Computed values

When Cu$_{8}$Ga [I4/mmm] is calculated with PBEsol, the unit cell volume (18 atoms) is 209.3 Å³.
We ran r2SCAN on Sr$_{3}$Ni$_{4}$Al$_{2}$ [C2/m] and found that its unit cell volume (18 atoms) is 385.7 Å³.
We ran PET-MAD-S 1.6 (machine-learned potential) on Pb$_{4}$MgSe$_{4}$S [I4] and found that its unit cell volume (Z = 2) is 551.2 Å³.
When MoF4 [Im-3m] is calculated with r2SCAN+U, the unit cell volume (Z = 2) is 109.3 Å³ and the volume per atom is 10.93 Å³.
When Ti$_{3}$Pd$_{3}$SiGe$_{2}$ [P-62m] is calculated with mBEEF, the unit cell volume (Z = 1) is 134.5 Å³.
We ran HSEsol on CdSnSe [P3m1] and found that its unit cell volume (Z = 1) is 74.43 Å³.
We ran rev-vdW-DF2 on Nb2CSe2 [R-3m] and found that its unit cell volume (hexagonal axes, Z = 3) is 260.9 Å³.
When BaCuBS$_{3}$ [P2$_{1}$/c] is calculated with r2SCAN, the unit cell volume (24 atoms) is 542.6 Å³ and the volume per atom is 22.61 Å³.
We ran PBEsol on Li$_{4}$Rh$_{2}$HgPb [R3m] and found that its unit cell volume (hexagonal axes) is 372.1 Å³ and its number of atoms in the cell is 24.
When Si (elemental silicon) [C2/m] is calculated with GFN1-xTB (tight binding), the unit cell volume (16 atoms) is 365.7 Å³ and the volume per atom is 22.86 Å³.
We ran PET-MAD-S 1.6+D3(BJ) (machine-learned potential) on WSSe [Cm] and found that its unit cell volume is 465.0 Å³ and its number of atoms in the cell is 24.
When Ag$_{2}$Sb$_{2}$MnS$_{6}$ [C2/m] is calculated with r2SCAN, the unit cell volume is 464.0 Å³, the number of formula units Z is 2 and the volume per atom is 21.09 Å³.
We ran r2SCAN on Fe$_{3}$Rh [Pm-3m] and found that its unit cell volume (Z = 4) is 200.6 Å³.
When CaCu5-type lanthanum pentanickel is calculated with optB88-vdW, the unit cell volume (6 atoms) is 85.70 Å³.
We ran PET-OMat-S (machine-learned potential) on LiVC$_{2}$O$_{6}$ [R32] and found that its unit cell volume (hexagonal axes) is 307.2 Å³ and its number of atoms in the cell is 30.
We ran r2SCAN on Sc2BiSb [P-6m2] and found that its unit cell volume (Z = 4) is 426.1 Å³.
When Ti$_{3}$Al$_{25}$ [R-3m] is calculated with r2SCAN, the unit cell volume (hexagonal axes, 84 atoms) is 1327 Å³.
We ran r2SCAN+rVV10 on Zr3N3SCl [R-3m] and found that its unit cell volume (hexagonal axes, 48 atoms) is 745.4 Å³.
We ran MACE-MPA-0 (machine-learned potential) on rutile palladium(IV) oxide and found that its unit cell volume is 68.19 Å³, its number of formula units Z is 2 and its volume per atom is 11.36 Å³.
We ran HISS on PtZnGe4N4 [P42/mcm] and found that its unit cell volume (Z = 2) is 623.4 Å³.
When Cd$_{3}$Zn$_{3}$Se$_{5}$Te [P3m1] is calculated with HSE06, the unit cell volume is 324.2 Å³, the number of atoms in the cell is 12 and the volume per atom is 27.02 Å³.
We ran optB88-vdW on IrPtAl$_{4}$ [C2/m] and found that its unit cell volume (12 atoms) is 176.2 Å³ and its volume per atom is 14.68 Å³.
When TiCrAs [Pnma] is calculated with r2SCAN, the unit cell volume is 179.4 Å³, the number of atoms in the cell is 12 and the volume per atom is 14.95 Å³.
When AgCuAl$_{2}$O$_{4}$ [P-6m2] is calculated with SevenNet-l3i5 (machine-learned potential), the unit cell volume is 86.73 Å³, the number of atoms in the cell is 8 and the volume per atom is 10.84 Å³.